Simulation summary

| Formula | Symmetry | System | Functional | V0 (RPBE) [Å^3/atom] | RPBE formation energy [eV/atom] |
|---|---|---|---|---|---|
| Hf2GeN | P63/mmc | compare: mixture | RPBE | 15.72 | -0.961 |